DFT results

According to r²SCAN, LiIrSiO₄ (No. 91) has a net magnetic moment of 0.00 μB/formula unit. According to r²SCAN, Zr4Os2In5 (Pbam) has a net magnetic moment of 0.00 μB/formula unit.